| crystal | space group | theory | work of adhesion Wad on Cu(111) (r2SCAN) [J m⁻²] | r2SCAN wetting ratio with Cu(111) |
|---|---|---|---|---|
| Sc6Os7Al16 | #225 | r²SCAN | 2.03 | 0.647 |